Simulation summary

Formula; Space group; Method; Remark; Total spin moment per formula unit [μB]
Co₄GaAlSn₂; Pmmm, no. 47; BLYP; another spin order may be lower; 2.52
Y₄N₂S₃; C2/m, no. 12; r²SCAN+rVV10; -; 0.00
spinel CdIn₂Se₄; -; r²SCAN+rVV10; -; 0.00
Pr₂Co₂I; P6₃/mmc, no. 194; DFT-PBE; -; 4.45